DFT results

We ran r2SCAN meta-GGA on Cr₆CoCu (space group P6̄m2, No. 187) (remark: another spin order may be lower) and found that its magnetic moment is 1.61 μB per formula unit.

When NbFeIrPt (space group I4̄m2, No. 119) is calculated with r2SCAN meta-GGA, the magnetic moment is 2.83 μB per formula unit.

We ran r2SCAN meta-GGA on LiYZnBi₂ (space group P6₃/mmc, No. 194) and found that its magnetic moment is 0.00 μB per formula unit.

We ran r2SCAN meta-GGA on pyrochlore iridate Y₂Ir₂O₇ (remark: the magnetic order is undecided) and found that its magnetic moment is 2.00 μB per formula unit.

When CoNiCu (space group I4mm, No. 107) is calculated with DFT-LDA (remark: another spin order may be lower), the magnetic moment is 1.98 μB per formula unit.

When LaCrSi₂O₇ (space group Cmme, No. 67) is calculated with r2SCAN meta-GGA (remark: another spin order may be lower), the magnetic moment is 3.00 μB per formula unit.

We ran r2SCAN+rVV10 on RbPa₂Se₅ (space group Immm, No. 71) and found that its magnetic moment is 0.00 μB per formula unit.

We ran r2SCAN+rVV10 on PbEuI4 (space group C2/m) and found that its magnetic moment is 7.00 μB per formula unit.

We ran r2SCAN+rVV10 on Ru₂Br₅Cl (space group Amm2, No. 38) and found that its magnetic moment is 0.00 μB per formula unit.

We ran HSE06 hybrid DFT on Cs2SnO3 (space group Cmc21) and found that its magnetic moment is 0.00 μB per formula unit.

We ran r2SCAN+rVV10 on Bi₂Br₃Cl₃ (space group P3, No. 143) and found that its magnetic moment is 0.00 μB per formula unit.

When SrSn₃O₄ (space group P6̄2c, No. 190) is calculated with HSE06 hybrid DFT, the magnetic moment is 0.00 μB per formula unit.